First-principles data

Formula & Symmetry & Method & Volume [Å³/atom] \\
\hline
Zn$_{8}$Cd$_{3}$ & C2/m & HISS & 17 \\